Formula & Space group & Functional & Result \\
\hline
PbCl2-type CaF2 & - & r²SCAN & average on-site force constant of Ca 143 N/m; average on-site force constant of F 92 N/m \\
RuSe2 & Pa-3 & r²SCAN & average on-site force constant of Ru 270 N/m; average on-site force constant of Se 210 N/m \\
F1 O3 Tc1 & P2_1/c & r²SCAN+rVV10 & average on-site force constant of Tc 997 N/m; average on-site force constant of O 311 N/m; average on-site force constant of F 146 N/m \\
TbAl3(BO3)4 & R32 & r²SCAN & average on-site force constant of Tb 224 N/m; average on-site force constant of Al 318 N/m; average on-site force constant of B 644 N/m; average on-site force constant of O 380 N/m \\